BaHfN$_{2}$ (001) (P4/nmm) with a BaMgF$_{4}$ (010) (Cmc2$_{1}$) overlayer | r2SCAN+rVV10 | work of separation 0.76 J/m^2 | d$_{min}$ (film–substrate) 2.55 Å | interface dipole Δ 1.31 eV
SnCuTb$_{3}$S$_{7}$ in P6$_{3}$, #173, temperature: 300 K | r2SCAN | upper cut-off frequency enclosing 50% of the integrated spectral thermal conductivity κ(ω) for 100 nm grains 38 1/cm | upper cut-off frequency enclosing 90% of the integrated spectral thermal conductivity κ(ω) for 100 nm grains 102 1/cm
SrS3 in Aea2, electrons | HSE06 + spin-orbit coupling | S (900 K, doping 1e+18 cm⁻³) -731 μV/K | S (900 K, doping 1e+19 cm⁻³) -532 μV/K | S (900 K, doping 1e+20 cm⁻³) -336 μV/K | S (900 K, doping 1e+21 cm⁻³) -154 μV/K
PdMgSr$_{3}$O$_{6}$ in R$\bar{3}$c, #167, temperature: 600 K | r2SCAN | 50% thermal conductivity accumulation frequency 73 1/cm | 90% thermal conductivity accumulation frequency 213 1/cm
amorphous Hf$_{0.54}$Sc$_{0.46}$O$_{1.77}$ | r2SCAN+rVV10 (remark: a learned potential made the glass; this method failed its lab check; its conductivities tend to be low) | Allen-Feldman thermal conductivity at 300 K 0.901 W/(m K) | thermal diffusivity a (T = 300 K) 0.347 mm²/s
ordered Hf$_{0.5}$Zr$_{0.5}$Nb in Cmm2, #35 | r2SCAN | lightness in the CIE L*a*b* color space 78 | a* value 7 | CIE b* 7 | CIELAB chroma C* 10
qatranaite (CaZn$_{2}$(OH)$_{6}$·2H$_{2}$O) | HSE06 | calculated E$_{g}$ 5.47 eV
Rh2UO6 in P42/mnm, holes | HSE06 + spin-orbit coupling | S (600 K, doping 1e+18 cm⁻³) 776 μV/K | S (600 K, doping 1e+19 cm⁻³) 577 μV/K | S (600 K, doping 1e+20 cm⁻³) 380 μV/K | S (600 K, doping 1e+21 cm⁻³) 187 μV/K